Computed values

Crystal  Space group  Method  Holes' distance to the next band at their edge [eV]
MgBeSi2N4  Pc  a calculation of effective masses (r2SCAN on HSE06's structure, without spin-orbit coupling)  0.05